DFT results

- CsHg2AuBr8 (space group P-1): r²SCAN+rVV10 cesium electric field gradient (V<sub>zz</sub>) -10.2 ×10²¹ V/m², asymmetry parameter η of the Cs EFG tensor 0.87, unsigned quadrupole coupling constant (QCC) of Cs 0.842 MHz, max. NQR freq. (Cs) 0.166 MHz